Calculations on V3MoS8 (space group Cm) with r2SCAN+rVV10 yield a Cv(50 K) of 30 J/(mol K), a Cv(100 K) of 106 J/(mol K), a Cv(200 K) of 214 J/(mol K), a Cv(298 K) of 254 J/(mol K), a Cv(600 K) of 287 J/(mol K) and a Cv(1000 K) of 295 J/(mol K).
With DFT (r2SCAN), we obtain for Y(CN2)F (space group Cmcm) a Cv(50 K) of 10.5 J/(mol K), a Cv(100 K) of 36.0 J/(mol K), a Cv(200 K) of 71.0 J/(mol K), a Cv(298 K) of 87.5 J/(mol K), a Cv(600 K) of 106.5 J/(mol K) and a Cv(1000 K) of 116.0 J/(mol K).
With DFT (r2SCAN), we obtain for BaZn3Sn4O12 (space group Im-3) a Cv(50 K) of 64 J/(mol K), a Cv(100 K) of 170 J/(mol K), a Cv(200 K) of 320 J/(mol K), a Cv(298 K) of 394 J/(mol K), a Cv(600 K) of 468 J/(mol K) and a Cv(1000 K) of 486 J/(mol K).
With r2SCAN+rVV10, we obtain for ZrSe2 (space group R-3m) a Cv(50 K) of 24.9 J/(mol K), a Cv(100 K) of 51.6 J/(mol K), a Cv(200 K) of 67.5 J/(mol K), a Cv(298 K) of 71.4 J/(mol K), a Cv(600 K) of 73.8 J/(mol K) and a Cv(1000 K) of 74.4 J/(mol K).
With DFT (r2SCAN), we obtain for TlCuHfSe3 (space group Cmcm) a Cv(50 K) of 72.0 J/(mol K), a Cv(100 K) of 115.8 J/(mol K), a Cv(200 K) of 139.2 J/(mol K), a Cv(298 K) of 144.6 J/(mol K), a Cv(600 K) of 148.2 J/(mol K) and a Cv(1000 K) of 149.4 J/(mol K).
With DFT (r2SCAN), we obtain for Eu(SCN)2 (space group C2/c) a Cv(50 K) of 43.4 J/(mol K), a Cv(100 K) of 80.5 J/(mol K), a Cv(200 K) of 114.1 J/(mol K), a Cv(298 K) of 130.9 J/(mol K), a Cv(600 K) of 151.9 J/(mol K) and a Cv(1000 K) of 163.1 J/(mol K).
With DFT (r2SCAN), we obtain for rhombohedral B13C2 a Cv(50 K) of 2 J/(mol K), a Cv(100 K) of 16 J/(mol K), a Cv(200 K) of 90 J/(mol K), a Cv(298 K) of 170 J/(mol K), a Cv(600 K) of 296 J/(mol K) and a Cv(1000 K) of 342 J/(mol K).
Calculations on Ag5PS4Cl2 (space group Amm2) with DFT (r2SCAN) yield a Cv(50 K) of 127 J/(mol K), a Cv(100 K) of 196 J/(mol K), a Cv(200 K) of 256 J/(mol K), a Cv(298 K) of 276 J/(mol K), a Cv(600 K) of 293 J/(mol K) and a Cv(1000 K) of 296 J/(mol K).